According to DFT (r2SCAN), La3Ni2Zn7 [R-3m] has an unscreened free-carrier plasma energy ħω_p of 3.35 eV, a smallest principal Drude plasma energy ħω_p of 3.00 eV, an energy of the lowest plasmon mode of 12.31 eV, a −ε_1/ε_2 at 633 nm of 0.24, a solar absorptance at zero transmittance of 35 % and a T_vis of a 10 nm film of 20 %. According to rev-vdW-DF2, TaNb2B6 [R-3m] has a density of states N(E) averaged over approximately E_F ± 0.2 eV of 0.353 states/eV per atom.